First-principles data

compound; space group; case; theory; remark; result
K1 O4 Rb2 U1; C2/m; -; r2SCAN+U; -; "Rb 4p PDOS per atom integrated over occupied states 5.9; VBM-referenced center of mass of the occupied Rb 4p partial DOS -11.42 eV; K 3p PDOS per atom integrated over occupied states 5.9; VBM-referenced center of mass of the occupied K 3p partial DOS -13.42 eV; U 6d PDOS per atom integrated over occupied states 1.6; VBM-referenced center of mass of the occupied U 6d partial DOS -3.57 eV"
FePdCl5; C2/c; -; r2SCAN+U+rVV10 shifted to the HSE06 gap; -; "refractive index n (λ → ∞) 2.11; ε_inf 4.45; 589 nm refractive index 2.37; Δn (long-wavelength limit) 0.339; birefringence Δn at 589 nm 0.567; direct-transition absorption onset at α = 1 × 10⁴ cm⁻¹ 2.29 eV"
beta-silicon carbide; -; -; r2SCAN meta-GGA; -; "largest thickness-shear coupling k² 0.0 %; maximum e31,f of a clamped film 0.09 C m⁻²; largest piezoelectric energy harvesting (PEH) figure of merit 0.1 GPa"
Fe1 P2 Zr6; P-62m; -; r2SCAN meta-GGA; metallic, and in good metals electrons carry most of the heat; "Pugh's ratio B/G 1.93; longitudinal speed of sound 5.68 km s⁻¹; transverse acoustic velocity 3.14 km s⁻¹; Debye sound velocity vD 3.50 km s⁻¹; Debye temp. 392 K; minimum lattice thermal conductivity κ_min 0.94 W/m-K"
monoclinic HfZrO4(10-2) [ferroelectric hafnia (210)] deposited on orthorhombic MgGeN2(010); -; -; r2SCAN+rVV10 with HSE06 band edges; -; "valence band step from the substrate to the film -1.86 eV; conduction band step from the substrate to the film -0.304 eV"
KAlO2; Pbca; -0.8% biaxial strain in the (001) plane; r2SCAN meta-GGA; -; static εr 7
Fe1 Pd6 Zr1; P4/mmm; -; DFT (PBEsol); -; "ρ (I ∥ a) at 300 K 8.9 micro-ohm cm; ρ (I ∥ c) at 300 K 21 micro-ohm cm"
La3ZnIn2; P4/mmm; +1.5% biaxial strain in the (001) plane; HSE06 hybrid DFT; -; calculated band gap 0.0 eV
P1 Se4 Th5; I4/mmm; (110) slab; r2SCAN meta-GGA; -; surface formation energy 0.7 J m⁻²
Na1 O8 Sb1 V2; C2/m; -; r2SCAN meta-GGA; -; "V 3d PDOS per atom integrated over occupied states 2.9; VBM-referenced center of mass of the occupied V 3d partial DOS -2.96 eV; Sb 5s PDOS per atom integrated over occupied states 0.6; VBM-referenced center of mass of the occupied Sb 5s partial DOS -7.97 eV; Sb 5p PDOS per atom integrated over occupied states 1.0; VBM-referenced center of mass of the occupied Sb 5p partial DOS -4.94 eV"
Ga1 N4 P1 Zn2; I-4; -; PET-MAD-S 1.6 (machine-learned potential); -; atomic volume 11 Å3/atom
Al1 Cu2 In1 S4; I-42m; p-type carriers; HSE06 with spin–orbit coupling; -; maximum PF/τ at 300 K with a Seebeck coefficient of at least 100 μV/K in magnitude 15 ×10¹⁰ W/(m K² s)